Simulation summary

| formula | symmetry | system | theory | remark | result |
|---|---|---|---|---|---|
| InAlP2 | I-42d, no. 122 | interstitial H atom, at the chemical potential limit most favorable to the defect | r2SCAN with HSE06 band edges | - | formation energy with Fermi level at valence band top (charge +1) 0.70 eV; formation energy with Fermi level at valence band top (charge -1) 3.51 eV |
| NaSn2(PO4)3 | R-3c, no. 167 | interstitial H atom, at the chemical potential limit most favorable to the defect | r2SCAN with HSE06 band edges | - | formation energy with Fermi level at valence band top (charge +1) -1.73 eV; formation energy with Fermi level at valence band top (charge 0) 2.72 eV; formation energy with Fermi level at valence band top (charge -1) 6.17 eV |
| MgZn3Se4 | P-43m | Al on Mg's site, in the growth that favours it most | r2SCAN with HSE06 band edges | - | formation energy with Fermi level at valence band top (charge +1) -1.83 eV; formation energy with Fermi level at valence band top (charge 0) 0.77 eV |
| Sr7GeN6 | Pbcn, no. 60 | interstitial H atom, in equilibrium with the host's decomposition products | r2SCAN with HSE06 band edges | - | formation energy with Fermi level at valence band top (charge +1) -1.21 eV; formation energy with Fermi level at valence band top (charge -1) 2.85 eV |
| Cu2GaAlSe2S2 | C2, no. 5 | Si-on-Ga substitution, at the chemical potential limit most favorable to the defect | r2SCAN with HSE06 band edges | further charges may be stable | formation energy with Fermi level at valence band top (charge +1) -0.46 eV; formation energy with Fermi level at valence band top (charge 0) 1.52 eV; formation energy with Fermi level at valence band top (charge -1) 3.39 eV |
| SrCa3Hf4O12 | Pm, no. 6 | Sr monovacancy, at the chemical potential limit most favorable to the defect | r2SCAN with HSE06 band edges | further charges may be stable | formation energy with Fermi level at valence band top (charge -2) 6.09 eV |
| wurtzite cadmium selenide | P63mc, no. 186 | N-on-Se substitution, at the chemical potential limit most favorable to the defect | r2SCAN+rVV10 with HSE06 band edges | further charges may be stable | formation energy with Fermi level at valence band top (charge +3) 4.00 eV; formation energy with Fermi level at valence band top (charge +2) 3.75 eV; formation energy with Fermi level at valence band top (charge +1) 3.83 eV; formation energy with Fermi level at valence band top (charge 0) 3.54 eV; formation energy with Fermi level at valence band top (charge -1) 3.72 eV |
| Na3ScF6 | P21/c | interstitial Sc, in the growth that favours it most | r2SCAN with HSE06 band edges | - | formation energy with Fermi level at valence band top (charge -1) 12.94 eV |
| Au3ScO6 | P-1, no. 2 | O monovacancy, 2i site at (0.32, 0.65, 0.67), in equilibrium with the host's decomposition products | r2SCAN with HSE06 band edges | - | formation energy with Fermi level at valence band top (charge 0) 1.75 eV |
| K2HfH6 | P-62m, no. 189 | K monovacancy, in equilibrium with the host's decomposition products | r2SCAN with HSE06 band edges | further charges may be stable | formation energy with Fermi level at valence band top (charge 0) 2.99 eV; formation energy with Fermi level at valence band top (charge -1) 4.41 eV |
| Wadsley–Roth Nb9O21(PO4) | I-4, no. 82 | interstitial Li atom, at the chemical potential limit most favorable to the defect | r2SCAN with HSE06 band edges | further charges may be stable; By its imaginary polar vibration the perfect crystal would distort at 0 K, and these numbers are for the undistorted form | formation energy with Fermi level at valence band top (charge +1) -3.03 eV |
| Sn3GeO8 | Immm, no. 71 | Sb-on-Ge substitution, at the chemical potential limit most favorable to the defect | r2SCAN with HSE06 band edges | further charges may be stable; Its formation energy is below zero at every Fermi level, so either the crystal takes up this defect in bulk, or a competing phase that would limit it isn't listed | formation energy with Fermi level at valence band top (charge +1) -3.04 eV |
| MgCdSi2P4 | I-4, no. 82 | C-on-P substitution, at the chemical potential limit most favorable to the defect | r2SCAN with HSE06 band edges | further charges may be stable | formation energy with Fermi level at valence band top (charge 0) 2.88 eV; formation energy with Fermi level at valence band top (charge -1) 3.16 eV |
| CsLiHgS2 | Cmme, no. 67 | Li monovacancy, at the chemical potential limit most favorable to the defect | r2SCAN+rVV10 with HSE06 band edges | further charges may be stable | formation energy with Fermi level at valence band top (charge +3) 0.47 eV; formation energy with Fermi level at valence band top (charge +2) 0.72 eV; formation energy with Fermi level at valence band top (charge +1) 0.56 eV; formation energy with Fermi level at valence band top (charge -1) 2.37 eV |
| GaAlF6 | R-3, no. 148 | F monovacancy, at the chemical potential limit most favorable to the defect | r2SCAN with HSE06 band edges | - | formation energy with Fermi level at valence band top (charge +1) -4.13 eV; formation energy with Fermi level at valence band top (charge 0) 2.38 eV; formation energy with Fermi level at valence band top (charge -1) 8.90 eV |
| GaAl3Sb4 | P-43m, no. 215 | Ga-on-Al antisite, at the chemical potential limit most favorable to the defect | r2SCAN+rVV10 with HSE06 band edges | - | formation energy with Fermi level at valence band top (charge 0) -0.02 eV |
| BiSb3Te6 | Cm, no. 8 | Bi self-interstitial, at the chemical potential limit most favorable to the defect | r2SCAN+rVV10 with HSE06 band edges | further charges may be stable | formation energy with Fermi level at valence band top (charge +3) 1.15 eV; formation energy with Fermi level at valence band top (charge +1) 2.03 eV; formation energy with Fermi level at valence band top (charge -1) 2.93 eV |
| InGa3O6 | Cm | Cl on O's site, site 2a at 0.31 0 0.41, in the growth that favours it most | r2SCAN with HSE06 band edges | further charges may be stable; The perfect crystal gains by a distortion that a defect or a carrier set off in another calculation, so it is probably unstable at 0 K, and these numbers are for the undistorted form | formation energy with Fermi level at valence band top (charge +1) -1.33 eV; formation energy with Fermi level at valence band top (charge 0) 2.00 eV |
| InGa2Sb3 | Cc, no. 9 | Ga-on-In antisite, at the chemical potential limit most favorable to the defect | r2SCAN+rVV10 with HSE06 band edges | - | formation energy with Fermi level at valence band top (charge 0) 0.02 eV |
| Al2CS | P-4m2, no. 115 | N-on-S substitution, at the chemical potential limit most favorable to the defect | r2SCAN with HSE06 band edges | further charges may be stable | formation energy with Fermi level at valence band top (charge 0) 2.77 eV; formation energy with Fermi level at valence band top (charge -1) 3.13 eV |
| ZnTaO3F | P-1, no. 2 | Ta-on-Zn antisite, at the chemical potential limit most favorable to the defect | r2SCAN with HSE06 band edges | further charges may be stable | formation energy with Fermi level at valence band top (charge +3) -9.73 eV; formation energy with Fermi level at valence band top (charge +2) -5.49 eV; formation energy with Fermi level at valence band top (charge +1) -1.29 eV; formation energy with Fermi level at valence band top (charge 0) 3.23 eV; formation energy with Fermi level at valence band top (charge -1) 8.23 eV |
| Mo2Se3S | P3m1, no. 156 | Se monovacancy, 1a position (0, 0, 0.62), optimal growth conditions for forming this defect | r2SCAN+rVV10 with HSE06 band edges | further charges may be stable | formation energy with Fermi level at valence band top (charge 0) 1.78 eV; formation energy with Fermi level at valence band top (charge -1) 2.85 eV; formation energy with Fermi level at valence band top (charge -2) 4.34 eV |
| Aurivillius-phase Bi2W2O9 | Pbcn, no. 60 | Bi monovacancy, at the chemical potential limit most favorable to the defect | r2SCAN with HSE06 band edges | further charges may be stable | formation energy with Fermi level at valence band top (charge +3) 1.46 eV; formation energy with Fermi level at valence band top (charge +2) 2.02 eV; formation energy with Fermi level at valence band top (charge +1) 2.92 eV; formation energy with Fermi level at valence band top (charge 0) 4.60 eV; formation energy with Fermi level at valence band top (charge -1) 6.20 eV; formation energy with Fermi level at valence band top (charge -3) 8.08 eV |
| CdZnSe2 | P-4m2, no. 115 | Al-on-Zn substitution, at the chemical potential limit most favorable to the defect | r2SCAN+rVV10 with HSE06 band edges | - | formation energy with Fermi level at valence band top (charge +1) -1.35 eV; formation energy with Fermi level at valence band top (charge 0) 0.47 eV |
| Ag2GaBSe4 | I-4, no. 82 | B monovacancy, at the chemical potential limit most favorable to the defect | r2SCAN with HSE06 band edges | further charges may be stable | formation energy with Fermi level at valence band top (charge +1) 2.06 eV; formation energy with Fermi level at valence band top (charge 0) 2.35 eV; formation energy with Fermi level at valence band top (charge -3) 4.40 eV |
| C7H7NO6Sr | P-1 | C vacancy, site 2i at 0.18 0.68 0.91, in equilibrium with the phases into which the crystal would decompose | r2SCAN+rVV10 with HSE06 band edges | - | formation energy with Fermi level at valence band top (charge +1) -0.40 eV; formation energy with Fermi level at valence band top (charge 0) 1.16 eV |
| Ti2Pt2SnSi | Pm, no. 6 | Ga-on-Si substitution, 1a position (0.25, 0, 0.24), optimal growth conditions for forming this defect | r2SCAN with HSE06 band edges | - | formation energy with Fermi level at valence band top (charge 0) 0.38 eV; formation energy with Fermi level at valence band top (charge -1) 0.41 eV |
| Cu2MgO4 | I41/a, no. 88 | Cr-on-Mg substitution, in equilibrium with the host's decomposition products | r2SCAN with HSE06 band edges | further charges may be stable | formation energy with Fermi level at valence band top (charge +2) -0.42 eV; formation energy with Fermi level at valence band top (charge +1) 1.29 eV |
| Y4N2S3 | Pnnm | Y vacancy, site 4g at 0.28 0.16 0, in the growth that favours it most | r2SCAN with HSE06 band edges | - | formation energy with Fermi level at valence band top (charge +1) 2.87 eV; formation energy with Fermi level at valence band top (charge 0) 4.67 eV; formation energy with Fermi level at valence band top (charge -1) 5.69 eV; formation energy with Fermi level at valence band top (charge -2) 7.96 eV; formation energy with Fermi level at valence band top (charge -3) 9.16 eV |
| Cu2Ga2TeS3 | C2, no. 5 | Si-on-Ga substitution, at the chemical potential limit most favorable to the defect | r2SCAN with HSE06 band edges | further charges may be stable | formation energy with Fermi level at valence band top (charge +1) -0.20 eV; formation energy with Fermi level at valence band top (charge 0) 1.49 eV; formation energy with Fermi level at valence band top (charge -1) 3.03 eV |
| GaAl7O12 | R-3, no. 148 | Ga self-interstitial, at the chemical potential limit most favorable to the defect | r2SCAN with HSE06 band edges | - | formation energy with Fermi level at valence band top (charge +1) 4.37 eV; formation energy with Fermi level at valence band top (charge 0) 10.29 eV; formation energy with Fermi level at valence band top (charge -1) 15.71 eV |
| RhGeTe3 | R-3, no. 148 | I-on-Te substitution, at the chemical potential limit most favorable to the defect | r2SCAN+rVV10 with HSE06 band edges | - | formation energy with Fermi level at valence band top (charge +1) 1.41 eV; formation energy with Fermi level at valence band top (charge 0) 1.94 eV; formation energy with Fermi level at valence band top (charge -1) 2.50 eV |